{"compound": "La2GeTe", "space_group": "R-3m, #166", "method": "r2SCAN+rVV10", "reflectivity at 450 nm [%]": 36, "reflectivity at 550 nm [%]": 33, "reflectivity at 633 nm [%]": 30, "reflectivity at 650 nm [%]": 31}
{"compound": "beta-SiC", "method": "r2SCAN", "remark": "signs depend on the cell's orientation", "nonlinear optical coefficient d14 [pm/V]": 9.47}
{"compound": "Zr-Fe-Rh-Zn compound ZrFeRh4Zn2", "space_group": "P4/mmm, #123", "method": "r2SCAN", "atomic volume [Å3/atom]": 14.3}
{"compound": "a-Si0.55La0.25Sr0.2OxNy (N/(N+O) = 0.19)", "method": "HSE06", "remark": "a learned potential made the glass", "computed band gap (tail states included) [eV]": 4.464}